According to PBEsol+DMFT, MgFePt2 intermetallic (Pmmm, #47) has a largest long-lived d-shell local moment in the paramagnetic state of 2.817 μ_B and a largest equal-time local magnetic moment of any d shell of 2.956 μ_B.

According to DFT-r2SCAN, Hf2Cu3 (I4/mmm) has a main component V_zz of the EFG tensor at Hf of 4.47 ×10²¹ V/m², a (V_xx − V_yy)/V_zz at the Hf site of 0.00, an unsigned quadrupole coupling constant (QCC) of Hf of 364 MHz and a highest nuclear quadrupole resonance frequency of hafnium of 78.1 MHz.